Computed values

Within r2SCAN, a He interstitial defect in Au1 O1 (C2/m, #12) is found to have a change in total magnetic moment of the cell on adding one He atom of 0.00 Bohr magnetons.